Calculated properties

Crystal & Symmetry & Case & Theory & Result & experiment \\
\hline
trigonal LuBaIO$_{6}$ & P312, #149 & - & r2SCAN & electron effective mass 0.62 electron masses & - \\
LaYBi2 & P4/mmm & - & r2SCAN & formation energy -1.20 eV per atom & - \\
LiNO3·3H2O & Cmcm & - & r2SCAN+rVV10 & energy above hull 1 meV/atom; cohesive energy 3.75 eV/atom; density 1.69 g/cm³ & density = 1575 kg/m³ \\
alpha-PbO2-type GeO2 & Pbcn & +3.6% shear strain between [001] and [010] & PBEsol & lowest optical phonon at the zone centre (negative if imaginary) 180.1 cm⁻¹ & - \\
L21 InMnCu$_{2}$ & - & - & r2SCAN & states at the Fermi level 0.34 per eV per atom & - \\
tetragonal Pd$_{15}$NiFe$_{4}$ & P4/mmm, #123 & - & r2SCAN+SOC & spin magnetisation 0.81 T & - \\
trigonal Bi$_{2}$CaO$_{6}$ & P$\bar{3}$1m, #162 & conduction electrons & HSE06+SOC & Seebeck coefficient at 600 K (doping 1e+18 per cm³) -462 μV/K; Seebeck coefficient at 600 K (doping 1e+19 per cm³) -268 μV/K; Seebeck coefficient at 600 K (doping 1e+20 per cm³) -104 μV/K & - \\
russellite bismuth tungsten oxide & - & F dopant on an O site (FO), site 4a at 0.07 0.14 0.61, in the growth that favours it most & r2SCAN with HSE06 band edges & formation energy with Fermi level at valence band top (charge +1) -2.53 eV & - \\
monoclinic Ga$_{3}$AlAs$_{2}$Sb$_{2}$ & C2, #5 & - & HSE06 & mean distance from Al to its 4 nearest neighbours 2.564 Å; mean distance from Ga to its 4 nearest neighbours 2.562 Å & - \\
cubic ZrInAg$_{3}$Te$_{4}$ & P$\bar{4}$3m, #215 & - & r2SCAN+rVV10 & calculated least direct gap 1.53 eV; calculated band gap with spin-orbit coupling 1.51 eV & - \\
triclinic Ta$_{8}$Ir$_{8}$Sr$_{15}$NaO$_{48}$ & P1, #1 & neutral O vacancy (VO), O-rich & r2SCAN & formation energy 3.67 eV & - \\
monoclinic C$_{15}$H$_{17}$NO$_{2}$S & P2$_{1}$, #4 & - & r2SCAN+rVV10 & electrons per atom (filled shells, N 2p) 3.9; band centre from the valence band top (filled shells, N 2p) -4.62 eV; electrons per atom (filled shells, S 3p) 1.5; band centre from the valence band top (filled shells, S 3p) -7.09 eV & - \\